Formula; Space group; System; Method; Result
Bi2MnGaO6; P1; -; r2SCAN+U; "elastic stiffness constant C44 70.3 GPa; elastic stiffness constant C55 63.2 GPa; elastic stiffness constant C66 52.1 GPa; elastic stiffness constant C14 -25.9 GPa; elastic stiffness constant C15 -8.5 GPa; elastic stiffness constant C16 11.9 GPa"
InNbPd₂; No. 123; -; DFT-r2SCAN; "unscreened Drude plasma energy 6.06 eV; smallest eigenvalue of the unscreened plasma frequency tensor 5.92 eV; lowest plasmon frequency 11.68 eV; Q_LSP (−ε′/ε″) at 633 nm 0.35; solar absorptivity of the opaque material 38 %; visible transmittance T_vis at a film thickness of 10 nm 31 %"
SSe₄Zn₅; No. 156; -; DFT-r2SCAN; "ordinary index of refraction no (E ⊥ c) 2.466; n (E ∥ c) 2.487"
BaSrCa4SeTe5; Cm; 1 + 1 superlattice; DFT-PBEsol; heat of formation -1.72 eV per atom
KYC3; Pmmn; -; DFT-r2SCAN; weight gain in the first step of magnesium uptake 162.5 %
CrSeBr; P3m1; sheet, 3 layers; rVV10+SOC; magnetization M 1.00 μ_B/atom
orthorhombic Bi₂TeO₆(010)/monoclinic ZrS₃(001) junction; -; -; r2SCAN+rVV10 with HSE06 band edges; "valence band offset ΔEv (positive if lower in ZrS₃) -0.81 eV; conduction band offset ΔEc (positive if lower in ZrS₃) 0.19 eV"
CuPt₄Sn₃Sr₂; No. 115; -; DFT-r2SCAN; "partial DOS of Sr 4d states at EF per eV and Sr atom 0.39; partial DOS of Pt 5d states at EF per eV and Pt atom 0.32; partial DOS of Cu 3d states at EF per eV and Cu atom 0.14; partial DOS of Sn 5s states at EF per eV and Sn atom 0.057; partial DOS of Sn 5p states at EF per eV and Sn atom 0.55"